DFT results

At the MACE-MPA-0 (machine-learned potential) level, wurtzite ZnSe (space group P63mc) shows a unit cell volume of 95.23 Å³ and a number of formula units Z of 2. At the GGA-PBEsol level, BaPbSn2O6 (barium lead tin oxide) (space group R32) shows a conventional cell volume (hexagonal axes, Z = 3) of 413.5 Å³. According to r²SCAN+rVV10, Ba2Sr2Mo3O10 (barium strontium molybdenum oxide) (space group I4/mmm) has a cell volume of 462.1 Å³ and a number of atoms in the cell of 34. At the GGA-PBEsol level, InAlGa6As7Sb (space group Cm) shows a unit-cell volume of 775.4 Å³ and a number of formula units Z of 2.